DFT results

formula	symmetry	functional	result
Ti6PtSn	Pm-3, No. 200	r2SCAN	3d orbital population per Ti atom (occupied states) 3.0; occupied Ti 3d band center relative to the Fermi level -1.20 eV; 5d orbital population per Pt atom (occupied states) 8.8; occupied Pt 5d band center relative to the Fermi level -3.94 eV; 5s orbital population per Sn atom (occupied states) 1.3; occupied Sn 5s band center relative to the Fermi level -8.40 eV
CsPt(SO4)2	P-1, No. 2	r2SCAN	2p orbital population per O atom (occupied states) 4.8; occupied O 2p band center relative to the valence band maximum -3.53 eV
Ca3Au9Si2	Pnnm, No. 58	r2SCAN	5d orbital population per Au atom (occupied states) 9.7; occupied Au 5d band center relative to the Fermi level -4.86 eV; 3p orbital population per Si atom (occupied states) 3.4; occupied Si 3p band center relative to the Fermi level -3.85 eV
ordered Sr1.5Ca3.5Ag2	C2/m, No. 12	r2SCAN	4d orbital population per Ag atom (occupied states) 9.9; occupied Ag 4d band center relative to the Fermi level -5.00 eV
CsTiVF6	Imma	r2SCAN+U	5p orbital population per Cs atom (occupied states) 6.0; occupied Cs 5p band center relative to the valence band maximum -9.85 eV; 3d orbital population per Ti atom (occupied states) 2.0; occupied Ti 3d band center relative to the valence band maximum -4.75 eV; 3d orbital population per V atom (occupied states) 3.4; occupied V 3d band center relative to the valence band maximum -1.10 eV
TiNb2Ga4	I4/mmm, No. 139	r2SCAN	4p orbital population per Ga atom (occupied states) 2.2; occupied Ga 4p band center relative to the Fermi level -3.44 eV
YCuSi2	P21/m, No. 11	r2SCAN	4d orbital population per Y atom (occupied states) 2.3; occupied Y 4d band center relative to the Fermi level -3.13 eV; 3d orbital population per Cu atom (occupied states) 9.7; occupied Cu 3d band center relative to the Fermi level -4.57 eV; 3p orbital population per Si atom (occupied states) 3.0; occupied Si 3p band center relative to the Fermi level -4.17 eV
Fr2TlGdF6	Fm-3m, No. 225	r2SCAN	4f orbital population per Gd atom (occupied states) 7.1; occupied Gd 4f band center relative to the valence band maximum -1.97 eV; 2p orbital population per F atom (occupied states) 5.6; occupied F 2p band center relative to the valence band maximum -2.84 eV
SrLaMo2O8	I-4, No. 82	r2SCAN+U	2p orbital population per O atom (occupied states) 4.8; occupied O 2p band center relative to the valence band maximum -4.56 eV
Ba2YTiO6	Fm-3m, No. 225	r2SCAN	2p orbital population per O atom (occupied states) 5.0; occupied O 2p band center relative to the Fermi level -1.61 eV
Ca2Rh3Ir3B4	P2/m, No. 10	r2SCAN	4d orbital population per Rh atom (occupied states) 8.3; occupied Rh 4d band center relative to the Fermi level -3.27 eV; 5d orbital population per Ir atom (occupied states) 8.0; occupied Ir 5d band center relative to the Fermi level -3.65 eV; 2p orbital population per B atom (occupied states) 2.5; occupied B 2p band center relative to the Fermi level -4.84 eV
KGaOS	Pmc21, No. 26	r2SCAN	2p orbital population per O atom (occupied states) 5.0; occupied O 2p band center relative to the valence band maximum -2.13 eV; 3p orbital population per S atom (occupied states) 4.8; occupied S 3p band center relative to the valence band maximum -1.35 eV
Mg4Ru	I4/m	r2SCAN	4d orbital population per Ru atom (occupied states) 8.2; occupied Ru 4d band center relative to the Fermi level -1.39 eV
Y8Pt3Te4S	R-3m, No. 166	r2SCAN+rVV10	4d orbital population per Y atom (occupied states) 2.0; occupied Y 4d band center relative to the Fermi level -2.96 eV; 5d orbital population per Pt atom (occupied states) 9.0; occupied Pt 5d band center relative to the Fermi level -3.75 eV; 5s orbital population per Te atom (occupied states) 1.7; occupied Te 5s band center relative to the Fermi level -12.09 eV
La2AgSn3	Fmmm, No. 69	r2SCAN	5d orbital population per La atom (occupied states) 2.2; occupied La 5d band center relative to the Fermi level -1.98 eV; 4f orbital population per La atom (occupied states) 0.1; occupied La 4f band center relative to the Fermi level -1.61 eV; 4d orbital population per Ag atom (occupied states) 9.8; occupied Ag 4d band center relative to the Fermi level -5.48 eV
Ca3PtO6	R-3, No. 148	r2SCAN	5d orbital population per Pt atom (occupied states) 7.0; occupied Pt 5d band center relative to the Fermi level -5.23 eV; 2p orbital population per O atom (occupied states) 5.1; occupied O 2p band center relative to the Fermi level -2.36 eV
NbNi2Te3	P21/m	r2SCAN+rVV10	5p orbital population per Te atom (occupied states) 4.2; occupied Te 5p band center relative to the Fermi level -3.39 eV
Y2PdSn3	Cm, No. 8	r2SCAN	5p orbital population per Sn atom (occupied states) 2.8; occupied Sn 5p band center relative to the Fermi level -2.91 eV
Cs3AgF5	P4/mbm, No. 127	r2SCAN	5p orbital population per Cs atom (occupied states) 5.9; occupied Cs 5p band center relative to the valence band maximum -6.26 eV; 4d orbital population per Ag atom (occupied states) 9.3; occupied Ag 4d band center relative to the valence band maximum -3.19 eV; 2p orbital population per F atom (occupied states) 5.7; occupied F 2p band center relative to the valence band maximum -2.36 eV
Rb2UHfO6	Fm-3m, No. 225	r2SCAN	4p orbital population per Rb atom (occupied states) 5.9; occupied Rb 4p band center relative to the valence band maximum -8.38 eV; 6d orbital population per U atom (occupied states) 1.7; occupied U 6d band center relative to the valence band maximum -2.77 eV; 5f orbital population per U atom (occupied states) 2.4; occupied U 5f band center relative to the valence band maximum -1.75 eV
Ga2HfCl6	P-31m	r2SCAN+rVV10	4s orbital population per Ga atom (occupied states) 2.0; occupied Ga 4s band center relative to the valence band maximum -2.68 eV; 4p orbital population per Ga atom (occupied states) 0.8; 5d orbital population per Hf atom (occupied states) 2.4; 3p orbital population per Cl atom (occupied states) 5.4; occupied Cl 3p band center relative to the valence band maximum -2.98 eV
Rb2TiTeSe2	C2/m, No. 12	r2SCAN+rVV10	4p orbital population per Rb atom (occupied states) 6.0; occupied Rb 4p band center relative to the valence band maximum -10.52 eV; 3d orbital population per Ti atom (occupied states) 2.7; occupied Ti 3d band center relative to the valence band maximum -1.75 eV; 5s orbital population per Te atom (occupied states) 1.8; occupied Te 5s band center relative to the valence band maximum -9.33 eV
Ba12Ga3O4	Im-3	r2SCAN+rVV10	2p orbital population per O atom (occupied states) 5.3; occupied O 2p band center relative to the Fermi level -3.81 eV
Sr5Fe5O14	Pmmm, No. 47	r2SCAN+U	3d orbital population per Fe atom (occupied states) 5.7; occupied Fe 3d band center relative to the Fermi level -5.77 eV; 2p orbital population per O atom (occupied states) 5.2; occupied O 2p band center relative to the Fermi level -2.68 eV
La2CuPdO6	P21/c, No. 14	r2SCAN+U	5d orbital population per La atom (occupied states) 1.1; occupied La 5d band center relative to the valence band maximum -2.82 eV; 4f orbital population per La atom (occupied states) 0.2; occupied La 4f band center relative to the valence band maximum -1.92 eV; 3d orbital population per Cu atom (occupied states) 9.1; occupied Cu 3d band center relative to the valence band maximum -3.59 eV
C12H22O6Zn	P-1, No. 2	r2SCAN+rVV10	2p orbital population per O atom (occupied states) 4.8; occupied O 2p band center relative to the valence band maximum -3.88 eV
Ba2BiInO6	Fm-3m	r2SCAN	5s orbital population per In atom (occupied states) 0.5; occupied In 5s band center relative to the valence band maximum -5.48 eV; 5p orbital population per In atom (occupied states) 0.7; occupied In 5p band center relative to the valence band maximum -3.20 eV; 2p orbital population per O atom (occupied states) 5.1; occupied O 2p band center relative to the valence band maximum -1.46 eV
HgNp(PO4)2	C2/m, No. 12	r2SCAN+U	3p orbital population per P atom (occupied states) 1.0; occupied P 3p band center relative to the valence band maximum -5.67 eV; 2p orbital population per O atom (occupied states) 4.9; occupied O 2p band center relative to the valence band maximum -3.47 eV
NaGeS2	P2/m, No. 10	r2SCAN	4s orbital population per Ge atom (occupied states) 1.3; occupied Ge 4s band center relative to the valence band maximum -9.56 eV; 4p orbital population per Ge atom (occupied states) 2.3; 3p orbital population per S atom (occupied states) 4.7; occupied S 3p band center relative to the valence band maximum -2.28 eV
Zr2Te	C2/m, No. 12	r2SCAN+rVV10	4d orbital population per Zr atom (occupied states) 3.1; occupied Zr 4d band center relative to the Fermi level -1.59 eV; 5s orbital population per Te atom (occupied states) 1.7; occupied Te 5s band center relative to the Fermi level -12.21 eV; 5p orbital population per Te atom (occupied states) 4.3; occupied Te 5p band center relative to the Fermi level -3.95 eV
AgAl5S8	F-43m, No. 216	r2SCAN	4d orbital population per Ag atom (occupied states) 9.7; occupied Ag 4d band center relative to the valence band maximum -3.10 eV; 3p orbital population per Al atom (occupied states) 1.6; 3p orbital population per S atom (occupied states) 4.7; occupied S 3p band center relative to the valence band maximum -3.23 eV
Ba2(C2O4)2·7H2O	C2/c, No. 15	r2SCAN+rVV10	2p orbital population per O atom (occupied states) 4.9; occupied O 2p band center relative to the valence band maximum -3.29 eV